Computed values

We ran DFT-r2SCAN on Sc3Zr2TaN6 (space group C2/m) and found that its maximum ρλ over the transport axes is 13.1 ×10⁻¹⁶ Ω m².
We ran r2SCAN+U on 4H-BaCrO3 and found that its maximum ρλ over the transport axes is 41.1 ×10⁻¹⁶ Ω m² and its transport spin polarization is 100 %.
We ran DFT-r2SCAN on BaPtAuZn2 (space group I4mm) and found that its maximum ρλ over the transport axes is 16.4 ×10⁻¹⁶ Ω m².
When MgAg2Zn2Ga2 (space group C2/m) is calculated with DFT-r2SCAN, the maximum ρλ over the transport axes is 19.9 ×10⁻¹⁶ Ω m².
When VCoB (space group Cmcm) is calculated with DFT-r2SCAN, the maximum ρλ over the transport axes is 12.7 ×10⁻¹⁶ Ω m² and the transport spin polarization is -1 %.
We ran DFT-r2SCAN on La5Al5Sn (space group P-6m2) and found that its maximum ρλ over the transport axes is 31.8 ×10⁻¹⁶ Ω m².
When Ti3ZnC2 MAX phase is calculated with DFT-r2SCAN, the maximum ρλ over the transport axes is 55.9 ×10⁻¹⁶ Ω m².
We ran DFT-r2SCAN on Y2Mn12GaGe11 (space group P6mm) and found that its maximum ρλ over the transport axes is 90.2 ×10⁻¹⁶ Ω m² and its transport spin polarization is -7 %.
When La2MgPd5 (space group I4mm) is calculated with DFT-r2SCAN, the maximum ρλ over the transport axes is 30.4 ×10⁻¹⁶ Ω m².
When Hf2ZnC (space group R3m) is calculated with DFT-r2SCAN, the maximum ρλ over the transport axes is 24.2 ×10⁻¹⁶ Ω m².
We ran DFT-r2SCAN on Zr6RhSn2 (space group P-62m) and found that its maximum ρλ over the transport axes is 30.2 ×10⁻¹⁶ Ω m².
When Sc3Ag2Al4 (space group C2/m) is calculated with DFT-r2SCAN, the maximum ρλ over the transport axes is 19.5 ×10⁻¹⁶ Ω m².
When YMg4Pd (space group Pmma) is calculated with DFT-r2SCAN, the maximum ρλ over the transport axes is 27.3 ×10⁻¹⁶ Ω m².
We ran DFT-r2SCAN on TaNi7As2 (space group I4/mmm) and found that its maximum ρλ over the transport axes is 50.9 ×10⁻¹⁶ Ω m² and its transport spin polarization is 27 %.
We ran DFT-r2SCAN on Ca2MgAg3 (space group P-3m1) and found that its maximum ρλ over the transport axes is 16.2 ×10⁻¹⁶ Ω m².
When Mg3Ag4Zn2 (space group C2/m) is calculated with DFT-r2SCAN, the maximum ρλ over the transport axes is 12.3 ×10⁻¹⁶ Ω m².